Computed values

SrScZrN3 [C2/c] was studied in r2SCAN, where its calculated E_g (direct) equals 1.90 eV. Within HSE06, VTaBa₂O₆ [I4/mmm, no. 139] is found to have a calculated E_g (direct) of 2.06 eV and a calculated electronic band gap E_g with SOC included of 2.03 eV. WP₄O₁₂ [C2/m, no. 12] was studied in r²SCAN+U, where its calculated E_g (direct) equals 2.37 eV and its calculated electronic band gap E_g with SOC included equals 2.35 eV. ReCs₂ClF₅ [I4mm, no. 107] was studied in HSE06, where its calculated E_g (direct) equals 3.92 eV. Within HSE06, VRb₃Te₃Se [R3m, no. 160] is found to have a calculated E_g (direct) of 1.50 eV, a calculated electronic band gap E_g with SOC included of 1.39 eV and a calculated spin-orbit-corrected direct band-gap energy of 1.39 eV. Within HSE06, IrCsF₆ [R3̄, no. 148] is found to have a calculated E_g (direct) of 2.02 eV. Within HSE06, UTlCl₆ [C2/m, no. 12] is found to have a calculated E_g (direct) of 3.65 eV. Within HSE06, PaNa₂Cl₆ [P4₂/mnm, no. 136] is found to have a calculated E_g (direct) of 3.47 eV. NaFrTe [P4/nmm, no. 129] was studied in HSE06, where its calculated E_g (direct) equals 2.59 eV, its calculated electronic band gap E_g with SOC included equals 2.16 eV and its calculated spin-orbit-corrected direct band-gap energy equals 2.29 eV. Within HSE06, CdSnVF6 [P-31c] is found to have a calculated E_g (direct) of 2.23 eV and a calculated electronic band gap E_g with SOC included of 2.14 eV. Within HSE06, HfBaNa₂F₈ [P2/m, no. 10] is found to have a calculated E_g (direct) of 7.20 eV, a calculated electronic band gap E_g with SOC included of 7.20 eV and a calculated spin-orbit-corrected direct band-gap energy of 7.20 eV. Within HSE06, Al₅Sb₃Se₃ [Pmm2, no. 25] is found to have a calculated E_g (direct) of 1.39 eV, a calculated electronic band gap E_g with SOC included of 1.34 eV and a calculated spin-orbit-corrected direct band-gap energy of 1.34 eV. Ce₂Na₃Cl₈ [C2/m, no. 12] was studied in HSE06, where its calculated E_g (direct) equals 0.40 eV. Within HSE06, Cr2Se2S [P21/m] is found to have a calculated E_g (direct) of 1.45 eV. Within PBEsol-1/2, Hg₆Cs₂S₇ [P4₂nm, no. 102] (structure relaxed with r2SCAN+rVV10) is found to have a calculated E_g (direct) of 1.84 eV. Experimentally, it has a band gap of 1.63 eV (single crystal, direct, undoped). CuGaSeS [Cc] was studied in r2SCAN, where its calculated E_g (direct) equals 0.90 eV. In experiments on CuGaSeS (I-42d), the optical gap is 1.92 eV (temperature not clearly stated, probably 77 K, absorption).